With r²SCAN, we obtain for monoclinic Zn$_{3}$Au$_{7}$ in C2/m, no. 12 an interband ε2 (0.5 eV) of 98, an interband ε2 (0.75 eV) of 46, an interband ε2 (1 eV) of 24, an interband ε2 (1.25 eV) of 13, an interband ε2 (1.5 eV) of 8.1 and an interband ε2 (2 eV) of 7.1.
With r²SCAN, we obtain for YScCuIn in F-43m an interband ε2 (0.5 eV) of 73, an interband ε2 (0.75 eV) of 33, an interband ε2 (1 eV) of 17, an interband ε2 (1.25 eV) of 16, an interband ε2 (1.5 eV) of 24 and an interband ε2 (2 eV) of 13.
Calculations on PtRhTe4 in P2/m with r2SCAN+rVV10 yield an interband ε2 (0.5 eV) of 9.5, an interband ε2 (0.75 eV) of 26, an interband ε2 (1 eV) of 32, an interband ε2 (1.25 eV) of 29, an interband ε2 (1.5 eV) of 30 and an interband ε2 (2 eV) of 24.
Calculations on tetragonal InAu$_{3}$Sr$_{2}$Ge$_{4}$ in P$\bar{4}$m2, no. 115 with r²SCAN yield an interband ε2 (3 eV) of 12 and an interband ε2 (5 eV) of 6.5.
With r²SCAN, we obtain for Y2Ir2Si in C2/c an interband ε2 (3 eV) of 14 and an interband ε2 (5 eV) of 8.1.
With r²SCAN, we obtain for hexagonal Sn$_{6}$Ta$_{6}$Zr in P6/mmm, no. 191 an interband ε2 (0.5 eV) of 41, an interband ε2 (0.75 eV) of 46, an interband ε2 (1 eV) of 37, an interband ε2 (1.25 eV) of 27, an interband ε2 (1.5 eV) of 28 and an interband ε2 (2 eV) of 21.
Calculations on rhombohedral Zn$_{3}$BaSb$_{3}$ in R$\bar{3}$, no. 148 with r2SCAN+rVV10 yield an interband ε2 (0.5 eV) of 22, an interband ε2 (0.75 eV) of 16, an interband ε2 (1 eV) of 14, an interband ε2 (1.25 eV) of 6.3, an interband ε2 (1.5 eV) of 5.2 and an interband ε2 (2 eV) of 6.0.
Calculations on Pd2Pt2Au3 in C2/m with r²SCAN yield an interband ε2 (3 eV) of 10 and an interband ε2 (5 eV) of 4.8.
With r²SCAN, we obtain for orthorhombic NiCo$_{2}$ in Cmcm, no. 63 an interband ε2 (0.5 eV) of 33, an interband ε2 (0.75 eV) of 30, an interband ε2 (1 eV) of 36, an interband ε2 (1.25 eV) of 42, an interband ε2 (1.5 eV) of 40 and an interband ε2 (2 eV) of 33.
Calculations on MnCoNiIn in F-43m with r²SCAN yield an interband ε2 (3 eV) of 16 and an interband ε2 (5 eV) of 6.5.
With r²SCAN, we obtain for LaRu4P4 in P4/mmm an interband ε2 (3 eV) of 12 and an interband ε2 (5 eV) of 7.9.
With r²SCAN, we obtain for orthorhombic Fe$_{2}$MgB$_{4}$ in Immm, no. 71 an interband ε2 (0.5 eV) of 35, an interband ε2 (0.75 eV) of 35, an interband ε2 (1 eV) of 31, an interband ε2 (1.25 eV) of 33, an interband ε2 (1.5 eV) of 31 and an interband ε2 (2 eV) of 22.
With r²SCAN, we obtain for Mg2Pd in Fd-3m an interband ε2 (3 eV) of 9.3 and an interband ε2 (5 eV) of 3.3.
With r²SCAN, we obtain for orthorhombic Pd$_{4}$La$_{3}$Ca$_{3}$ in Amm2, no. 38 an interband ε2 (0.5 eV) of 78, an interband ε2 (0.75 eV) of 39, an interband ε2 (1 eV) of 37, an interband ε2 (1.25 eV) of 30, an interband ε2 (1.5 eV) of 21 and an interband ε2 (2 eV) of 15.
With r²SCAN, we obtain for monoclinic Y$_{6}$SiP$_{2}$Se$_{3}$ in C2/m, no. 12 an interband ε2 (0.5 eV) of 2.2, an interband ε2 (0.75 eV) of 0.88, an interband ε2 (1 eV) of 1.2, an interband ε2 (1.25 eV) of 2.5, an interband ε2 (1.5 eV) of 3.4 and an interband ε2 (2 eV) of 5.9.
With r²SCAN, we obtain for tetragonal Pt$_{8}$Hf in I4/mmm, no. 139 an interband ε2 (3 eV) of 18 and an interband ε2 (5 eV) of 7.7.
With r²SCAN, we obtain for NiSc2N2 in I4/mmm an interband ε2 (3 eV) of 4.1 and an interband ε2 (5 eV) of 7.6.
Calculations on trigonal Ga$_{2}$Au$_{2}$ScY in P$\bar{3}$m1, no. 164 with r²SCAN yield an interband ε2 (3 eV) of 10 and an interband ε2 (5 eV) of 11.
With r²SCAN, we obtain for hexagonal Co$_{2}$La$_{2}$Br in P$\bar{6}$m2, no. 187 an interband ε2 (0.5 eV) of 28, an interband ε2 (0.75 eV) of 19, an interband ε2 (1 eV) of 17, an interband ε2 (1.25 eV) of 17, an interband ε2 (1.5 eV) of 16 and an interband ε2 (2 eV) of 18.
Calculations on tetragonal Al$_{5}$CoMg in P4/mmm, no. 123 with r²SCAN yield an interband ε2 (3 eV) of 22 and an interband ε2 (5 eV) of 5.5.
With r²SCAN, we obtain for La3Ti2N6 in I4/mmm an interband ε2 (3 eV) of 5.9 and an interband ε2 (5 eV) of 8.1.
Calculations on orthorhombic In$_{2}$Ba$_{3}$Si$_{3}$ in Cmcm, no. 63 with r²SCAN yield an interband ε2 (3 eV) of 19 and an interband ε2 (5 eV) of 5.2.
Calculations on Ag5Au7 in C2/m with r²SCAN yield an interband ε2 (3 eV) of 6.3 and an interband ε2 (5 eV) of 4.4.
With r²SCAN, we obtain for orthorhombic MoIn$_{2}$TeO$_{8}$ in Cmmm, no. 65 an interband ε2 (0.5 eV) of 24, an interband ε2 (0.75 eV) of 7.8, an interband ε2 (1 eV) of 7.3, an interband ε2 (1.25 eV) of 4.5, an interband ε2 (1.5 eV) of 2.1 and an interband ε2 (2 eV) of 0.97.